When Ca₆ZnGa in I4/mmm, #139 is calculated with DFT-r2SCAN, the energy above hull is 27 meV/atom, the cohesive energy is 2.30 eV/atom, the states at Fermi level is 0.66 per eV per atom, the unenhanced Sommerfeld coefficient is 12.40 mJ/(mol K²) and the density is 2.35 g/cm³. When La6Au2Al in Immm is calculated with DFT-r2SCAN, the energy above hull is 66 meV/atom, the cohesive energy is 4.25 eV/atom, the states at Fermi level is 1.15 per eV per atom, the unenhanced Sommerfeld coefficient is 24.30 mJ/(mol K²), the density is 7.28 g/cm³ and the formation energy with spin-orbit coupling is -0.484 eV/atom. We ran DFT-r2SCAN on K₄Cu₃O₆ in C2/m, #12 and found that its energy above hull is 0.0 meV/atom, its cohesive energy is 3.68 eV/atom, its states at Fermi level is 0.17 per eV per atom, its unenhanced Sommerfeld coefficient is 5.3 mJ/(mol K²) and its density is 3.44 g/cm³. When Zr₂AgSn in P4/mmm, #123 is calculated with DFT-r2SCAN, the energy above hull is 126 meV/atom, the cohesive energy is 4.69 eV/atom, the states at Fermi level is 0.85 per eV per atom, the unenhanced Sommerfeld coefficient is 8.04 mJ/(mol K²), the density is 8.10 g/cm³ and the formation energy with spin-orbit coupling is -0.318 eV/atom. When SrLaGe in Pnma is calculated with DFT-r2SCAN, the energy above hull is 87 meV/atom, the cohesive energy is 3.84 eV/atom, the states at Fermi level is 0.27 per eV per atom, the unenhanced Sommerfeld coefficient is 1.92 mJ/(mol K²) and the density is 5.11 g/cm³. When Yb(NH₂)₂ in I4₁/amd, #141 is calculated with DFT-r2SCAN, the energy above hull is 15 meV/atom, the cohesive energy is 3.64 eV/atom, the states at Fermi level is 0.40 per eV per atom, the unenhanced Sommerfeld coefficient is 6.65 mJ/(mol K²), the density is 4.97 g/cm³ and the formation energy with spin-orbit coupling is -0.640 eV/atom. We ran DFT-r2SCAN on NbVW₆ in P4/mmm, #123 and found that its energy above hull is 12 meV/atom, its cohesive energy is 7.43 eV/atom, its states at Fermi level is 0.39 per eV per atom, its unenhanced Sommerfeld coefficient is 7.28 mJ/(mol K²), its density is 16.4 g/cm³ and its formation energy with spin-orbit coupling is -0.055 eV/atom. We ran DFT-r2SCAN on G-phase Ta₆Fe₁₆Si₇ in Fm3̄m, #225 and found that its energy above hull is 54 meV/atom, its cohesive energy is 5.66 eV/atom, its states at Fermi level is 0.55 per eV per atom, its unenhanced Sommerfeld coefficient is 38.0 mJ/(mol K²), its density is 9.94 g/cm³ and its formation energy with spin-orbit coupling is -0.312 eV/atom. We ran DFT-r2SCAN on La₂RhAg in R3m, #160 and found that its energy above hull is 65 meV/atom, its cohesive energy is 4.54 eV/atom, its states at Fermi level is 0.48 per eV per atom, its unenhanced Sommerfeld coefficient is 4.56 mJ/(mol K²) and its density is 7.07 g/cm³. We ran DFT-r2SCAN on Ni5RhPt4 in P4/mmm and found that its energy above hull is 14 meV/atom, its cohesive energy is 5.24 eV/atom, its states at Fermi level is 0.96 per eV per atom, its unenhanced Sommerfeld coefficient is 22.6 mJ/(mol K²), its density is 15.04 g/cm³ and its formation energy with spin-orbit coupling is -0.090 eV/atom. We ran DFT-r2SCAN on Sr₂Pt₃AlSi₄ in P4̄m2, #115 and found that its energy above hull is 36 meV/atom, its cohesive energy is 5.16 eV/atom, its states at Fermi level is 0.35 per eV per atom, its unenhanced Sommerfeld coefficient is 8.2 mJ/(mol K²), its density is 8.09 g/cm³ and its formation energy with spin-orbit coupling is -0.863 eV/atom. We ran DFT-r2SCAN on ZrFe₂SiC in Cmcm, #63 and found that its energy above hull is 99 meV/atom, its cohesive energy is 5.90 eV/atom, its states at Fermi level is 0.36 per eV per atom, its unenhanced Sommerfeld coefficient is 4.20 mJ/(mol K²) and its density is 6.44 g/cm³. We ran DFT-r2SCAN on La₃AgAl₃Sn₂ in P6̄2m, #189 and found that its energy above hull is 75 meV/atom, its cohesive energy is 4.15 eV/atom, its states at Fermi level is 0.44 per eV per atom, its unenhanced Sommerfeld coefficient is 9.36 mJ/(mol K²), its density is 6.06 g/cm³ and its formation energy with spin-orbit coupling is -0.597 eV/atom. When HfPtZn₂ in F4̄3m, #216 is calculated with DFT-r2SCAN, the energy above hull is 79 meV/atom, the cohesive energy is 4.36 eV/atom, the states at Fermi level is 0.40 per eV per atom, the unenhanced Sommerfeld coefficient is 3.72 mJ/(mol K²), the density is 13.19 g/cm³ and the formation energy with spin-orbit coupling is -0.609 eV/atom. When VCu₃Au₁₂ in P4/mmm, #123 is calculated with DFT-r2SCAN, the energy above hull is 42 meV/atom, the cohesive energy is 3.61 eV/atom, the states at Fermi level is 0.43 per eV per atom, the unenhanced Sommerfeld coefficient is 16.0 mJ/(mol K²), the density is 16.52 g/cm³ and the formation energy with spin-orbit coupling is -0.031 eV/atom. We ran DFT-r2SCAN on V₂IrPd₃ in Pmm2, #25 and found that its energy above hull is 78 meV/atom, its cohesive energy is 5.10 eV/atom, its states at Fermi level is 0.73 per eV per atom, its unenhanced Sommerfeld coefficient is 10.32 mJ/(mol K²), its density is 11.92 g/cm³ and its formation energy with spin-orbit coupling is -0.307 eV/atom. We ran DFT-r2SCAN on CoNi₃P₂ in Ibam, #72 and found that its energy above hull is 58 meV/atom, its cohesive energy is 4.70 eV/atom, its states at Fermi level is 0.51 per eV per atom, its unenhanced Sommerfeld coefficient is 7.26 mJ/(mol K²) and its density is 7.43 g/cm³. When Ba₂SrAu₂ in P4/mbm, #127 is calculated with DFT-r2SCAN, the energy above hull is 16 meV/atom, the cohesive energy is 3.20 eV/atom, the states at Fermi level is 0.71 per eV per atom, the unenhanced Sommerfeld coefficient is 8.30 mJ/(mol K²), the density is 6.98 g/cm³ and the formation energy with spin-orbit coupling is -0.653 eV/atom. When Ni₂IrTe₆ in C2/m, #12 is calculated with r²SCAN+rVV10, the energy above hull is 3 meV/atom, the cohesive energy is 3.88 eV/atom, the states at Fermi level is 0.32 per eV per atom, the unenhanced Sommerfeld coefficient is 6.84 mJ/(mol K²), the density is 8.50 g/cm³ and the formation energy with spin-orbit coupling is -0.269 eV/atom. When Y₂Co₂AlSn₃ in Cm, #8 is calculated with DFT-r2SCAN, the energy above hull is 135 meV/atom, the cohesive energy is 4.34 eV/atom, the states at Fermi level is 0.29 per eV per atom, the unenhanced Sommerfeld coefficient is 5.44 mJ/(mol K²), the density is 7.19 g/cm³ and the formation energy with spin-orbit coupling is -0.453 eV/atom. When La2CoInSn in P4/mmm is calculated with DFT-r2SCAN, the energy above hull is 160 meV/atom, the cohesive energy is 4.15 eV/atom, the states at Fermi level is 0.58 per eV per atom, the unenhanced Sommerfeld coefficient is 6.90 mJ/(mol K²), the density is 7.02 g/cm³ and the formation energy with spin-orbit coupling is -0.504 eV/atom. When Dy₂RuB₆ in Pbam, #55 is calculated with DFT-r2SCAN, the energy above hull is 0.0 meV/atom, the states at Fermi level is 0.08 per eV per atom, the unenhanced Sommerfeld coefficient is 1.80 mJ/(mol K²) and the density is 8.50 g/cm³. We ran DFT-r2SCAN on Pd₅Pt₂Au₅ in C2/m, #12 and found that its energy above hull is 41 meV/atom, its cohesive energy is 4.13 eV/atom, its states at Fermi level is 0.76 per eV per atom, its unenhanced Sommerfeld coefficient is 21.6 mJ/(mol K²), its density is 16.48 g/cm³ and its formation energy with spin-orbit coupling is -0.064 eV/atom. When Y₂ZrRh₃ in P3̄m1, #164 is calculated with DFT-r2SCAN, the energy above hull is 34 meV/atom, the cohesive energy is 5.88 eV/atom, the states at Fermi level is 0.58 per eV per atom, the unenhanced Sommerfeld coefficient is 8.28 mJ/(mol K²) and the density is 8.33 g/cm³.